Calculated properties

DFT (r2SCAN) predicts that MnCo8 (space group I4/mmm) has an enthalpy of formation of -0.04 eV atom⁻¹.

TM gives a (001)-oriented film of MoIr2 (~11 Å thick ({0001} of the parent hexagonal lattice)) a calculated band gap Eg of 0.00 eV.

DFT (r2SCAN) gives Pr4NS3Cl3 (space group P6_3mc) a modulus of the sulfur nuclear quadrupole coupling e²Qq/h of 2.67 MHz, a highest ν_NQR(S) of 1.51 MHz, a main component Vzz of the EFG tensor at Cl of -2.19 ×10²¹ V/m², a Cl quadrupolar asymmetry parameter ηQ of 0.14, a modulus of the chlorine nuclear quadrupole coupling e²Qq/h of 4.33 MHz and a highest ν_NQR(Cl) of 2.17 MHz.

DFT (r2SCAN) predicts that a neutral vacancy on the oxygen sublattice (V_{O}) in scheelite-type BaMoO4 (in the oxygen-rich limit) has an unrelaxed formation energy E_f of 5.50 eV and a ΔM_tot of 0.0 μB.

r2SCAN+rVV10 with HSE06 band edges predicts that Te on Cd's site in HgCd3Te4 (space group P-4m2) (site 2f at 0.5 0.5 0.25) (remark: further charges may be stable) has a ZPL of the conduction-band-to-defect transition (initial charge state +1) of 0.79 eV, a reorganization energy for electron capture by the q = +1 defect of 0.43 eV, an avg. phonon energy (e⁻ capture at q = +1) of 12 meV, a Huang–Rhys factor S (lower bound, electron capture, q = +1) of 34.5, a classical electron capture barrier for charge state +1 of 0.08 eV and a luminescence band maximum for radiative capture of an electron by the defect with charge +1 of 0.36 eV.

DFT (r2SCAN) gives the TlCuHfS3 (021) surface (space group Cmcm) (top layer Cu, then S, from the bulk band edges) a surface ionization potential of 4.63 eV.

hybrid DFT (HSE06) gives the magnesium-gallium pair (Mg_{Zr}–Ga_{Zr}) in monoclinic ZrO2 a spin magnetic moment in the -3 charge state of 0 μB.

HSE06+BSE predicts that Na2SrBe2F8 (space group R-3m) has a lowest direct exciton binding energy of 1.714 eV, a lowest optically allowed excitonic transition energy of 7.650 eV and a n_BSE(589 nm) of 1.452.

DFT (r2SCAN) gives Mn2CoSi (space group I4/mmm) a reflectivity at 450 nm of 48 %, a reflectivity at 550 nm of 46 %, a reflectivity at 633 nm of 50 % and a reflectivity at 650 nm of 51 %.

r2SCAN+U predicts that Rb3La2CeO6 (space group C2/m) has a net spin moment of 0.08 Bohr magnetons per atom.

DFT (r2SCAN) predicts that Ba3SrO4 (space group Pm-3m) has a density of 5.74 g/cc, an energy relative to the most stable decomposition products of 36 meV atom⁻¹ and a cohesive energy (E_coh) of 5.19 eV atom⁻¹.

DFT (r2SCAN) predicts that C15 ZrZn2 (space group Fd-3m) has a PDOS(EF) of zirconium 4d orbitals per eV per atom of Zr of 0.84 and a PDOS(EF) of zinc 3d orbitals per eV per atom of Zn of 0.013.

PET-OMat-S (machine-learned potential) gives the (10-10) surface of Rh2NiIn3 (space group P-3m1) (3.9 Å film) (remark: doubtful: this method may have relaxed the cell to another structure than the given one) a surface formation energy of 1.07 J/m^2.

DFT (r2SCAN) predicts that La4RhGa (space group C2/c) has a calculated band gap Eg of 0.00 eV.

r2SCAN with HSE06 band edges predicts that NbCr2 on AlN(000-1) (remark: this method failed its lab check) has a Schottky barrier Φn of 2.04 eV and a Schottky barrier Φp of 3.57 eV.

DFT (r2SCAN) predicts that ZnRuSbO6 (space group P4_2nm) has a Ru-projected spin moment magnitude from a calculation with spin-orbit coupling of 1.53 μB.